Simulation summary

Task: estimate the GGA-PBEsol result for Zr2AlC MAX phase in P63/mmc.
Answer: unit cell volume 136.2 Å³, number of atoms in the cell 8 and volume per atom 17.03 Å³

Task: estimate the r²SCAN+rVV10 result for NaCePdSe3 in P21/m, No. 11.
Answer: unit-cell volume 302.9 Å³ and number of formula units Z 2

Q: What does r²SCAN+rVV10 give for NaPbCl3 in Cmcm?
A: The cell volume (Z = 4) is 532.2 Å³.

Q: What does PET-MAD-S 1.6+D3(BJ) (machine-learned potential) give for Li2BrCl in P4/mmm, No. 123?
A: The volume of the unit cell is 72.27 Å³ and the number of atoms in the cell is 4.

Task: estimate the r²SCAN result for Pt2Cu3Sn4Sb2 in P-3m1, No. 164.
Answer: cell volume V 223.4 Å³ and number of formula units Z 1

Q: What does r²SCAN give for BeCdHgSe3 in Cm, No. 8?
A: The cell volume V is 294.4 Å³, the number of atoms in the cell is 12 and the volume per atom is 24.53 Å³.

Task: estimate the GFN1-xTB (tight binding) result for Ir.
Answer: unit-cell volume (4 atoms) 61.02 Å³ and volume per atom 15.25 Å³

Task: estimate the r²SCAN+D3(BJ) result for ZnIn2TiO6 in R3, No. 146.
Answer: cell volume V (hexagonal axes) 342.9 Å³ and number of atoms in the cell 30

Task: estimate the GGA-PBEsol result for Zn6SSe2Te3 in P3m1.
Answer: volume of the unit cell 294.7 Å³ and number of atoms in the cell 12

Task: estimate the r²SCAN result for CsCl-type ScRu.
Answer: unit-cell volume (Z = 1) 32.54 Å³

Q: What does r²SCAN give for Sc2Ir5GeB2 in P4/mbm, No. 127?
A: The cell volume V (Z = 2) is 268.0 Å³.

Q: What does SevenNet-l3i5 (machine-learned potential) give for GeSn2N4 in P21/m?
A: The cell volume (14 atoms) is 220.8 Å³.

Q: What does GAM give for KNaAg2C4N4 in P2/m?
A: The unit cell volume is 262.4 Å³ and the number of formula units Z is 1.

Q: What does PET-OMat-S (machine-learned potential) give for Mg2ZnO3 in P-3m1, No. 164?
A: The cell volume V (Z = 1) is 58.99 Å³.

Task: estimate the GGA-PBE result for WMn3O8 in C2/m, No. 12 (remark: doubtful).
Answer: cell volume (Z = 2) 250.5 Å³

Q: What does r²SCAN+U give for BiMg2FeO6 in R3, No. 146?
A: The unit cell volume (hexagonal axes) is 333.6 Å³ and the number of formula units Z is 3.

Q: What does r²SCAN+rVV10 give for TiFe4Au in F-43m (remark: doubtful)?
A: The unit cell volume is 318.1 Å³, the number of formula units Z is 4 and the volume per atom is 13.26 Å³.

Task: estimate the PBE+D3(BJ) result for Al2TeSe in R3m, No. 160.
Answer: cell volume (hexagonal axes) 328.4 Å³ and number of formula units Z 3

Task: estimate the GGA-PBE result for double perovskite Sr2ZnWO6 in P21/c, No. 14.
Answer: conventional cell volume (20 atoms) 258.0 Å³ and volume per atom 12.90 Å³

Task: estimate the GGA-PBEsol result for Pt2RhCo4Ni in P4/mmm, No. 123.
Answer: unit cell volume 97.26 Å³, number of atoms in the cell 8 and volume per atom 12.16 Å³

Task: estimate the GGA-PBEsol result for BaSr3Hf2Se8 in Pm.
Answer: unit cell volume 420.0 Å³, number of formula units Z 1 and volume per atom 30.00 Å³

Task: estimate the SevenNet-l3i5 (machine-learned potential) result for Ti2RhPtGa2 in P-6m2, No. 187.
Answer: unit cell volume (6 atoms) 92.24 Å³

Q: What does GGA-PBEsol give for B2 ScAl?
A: The conventional cell volume is 37.32 Å³ and the number of atoms in the cell is 2.

Q: What does r²SCAN give for In2GaAlP4 in I-42m, No. 121?
A: The unit cell volume is 366.9 Å³ and the number of formula units Z is 2.